First-principles data

PBEsol+DMFT predicts that La2NiAs2 (space group I4/mmm) has a linear specific heat coefficient γ of 1.635 mJ/(mol K²).